Calculated properties

DFT (r2SCAN) predicts that Ba2Cu2TeSF2 (P4mm, No. 99) has an electron density of states mass of 0.52 m_e, an effective density of conduction states at 300 K of 9.5e+18 per cm³, a distance to the next conduction band of 0.32 eV, a hole mass of 0.90 m_e, a hole density of states mass of 3.5 m_e and an effective density of valence states at 300 K of 1.7e+20 per cm³. r2SCAN+U gives RbUTiO5 (C2/c, No. 15) an electron density of states mass of 4.7 m_e, an effective density of conduction states at 300 K of 2.6e+20 per cm³, a distance to the next conduction band of its spin of 0.02 eV, a hole density of states mass of 36 m_e, an effective density of valence states at 300 K of 5.4e+21 per cm³ and a distance to the next valence band of its spin of 1.10 eV. DFT (r2SCAN) predicts that FrSm(SeO4)2 (P-3, No. 147) has an electron density of states mass of 0.58 m_e, an effective density of conduction states at 300 K of 1.1e+19 per cm³, a distance to the next conduction band of 1.17 eV, a hole mass of 8.4 m_e, a hole density of states mass of 13 m_e and an effective density of valence states at 300 K of 1.2e+21 per cm³. DFT (r2SCAN) gives Au2Al2SeS3 (C2) an electron density of states mass of 0.56 m_e, an effective density of conduction states at 300 K of 1.1e+19 per cm³, a distance to the next conduction band of 0.14 eV, a hole mass of 0.83 m_e, a hole density of states mass of 1.0 m_e and an effective density of valence states at 300 K of 2.5e+19 per cm³. r2SCAN+rVV10 predicts that tellurium tetrabromide (C2/c, No. 15) has an electron density of states mass of 2.3 m_e, an effective density of conduction states at 300 K of 8.6e+19 per cm³, a distance to the next conduction band of 0.12 eV, a hole mass of 3.6 m_e, a hole density of states mass of 5.3 m_e and an effective density of valence states at 300 K of 3e+20 per cm³. r2SCAN+U predicts that MgHgNiF6 (P-31c, No. 163) has an electron density of states mass of 0.56 m_e, an effective density of conduction states at 300 K of 1.1e+19 per cm³, a distance to the next conduction band of its spin of 1.07 eV, a hole mass of 7.9 m_e, a hole density of states mass of 14 m_e and an effective density of valence states at 300 K of 1.2e+21 per cm³. DFT (r2SCAN) gives rubidium 2-thiobarbiturate (C2/m, No. 12) an electron density of states mass of 5.0 m_e, an effective density of conduction states at 300 K of 2.8e+20 per cm³, a distance to the next conduction band of 0.15 eV, a hole mass of 2.4 m_e, a hole density of states mass of 3.9 m_e and an effective density of valence states at 300 K of 1.9e+20 per cm³. DFT (r2SCAN) predicts that potassium copper phosphate (Pbca, No. 61) has an electron density of states mass of 8.6 m_e, an effective density of conduction states at 300 K of 6.3e+20 per cm³, a distance to the next conduction band of its spin of 0.00 eV, a hole mass of 16 m_e, a hole density of states mass of 17 m_e and an effective density of valence states at 300 K of 1.7e+21 per cm³. r2SCAN+rVV10 gives C2H6Zn (P21/c) an electron density of states mass of 1.1 m_e, an effective density of conduction states at 300 K of 2.7e+19 per cm³, a distance to the next conduction band of 0.16 eV, a hole mass of 2.1 m_e, a hole density of states mass of 8.4 m_e and an effective density of valence states at 300 K of 6.1e+20 per cm³. DFT (r2SCAN) gives RbKReH9 (Pnma) an electron density of states mass of 7.0 m_e, an effective density of conduction states at 300 K of 4.6e+20 per cm³, a distance to the next conduction band of 0.00 eV, a hole mass of 13 m_e, a hole density of states mass of 19 m_e and an effective density of valence states at 300 K of 2.2e+21 per cm³. r2SCAN+rVV10 predicts that Rb4La3CeSe8 (R-3m, No. 166) has an electron density of states mass of 12 m_e, an effective density of conduction states at 300 K of 9.9e+20 per cm³, a distance to the next conduction band of its spin of 0.00 eV, a distance to the conduction bottom of the other spin of 0.05 eV, a hole density of states mass of 16 m_e and an effective density of valence states at 300 K of 1.6e+21 per cm³.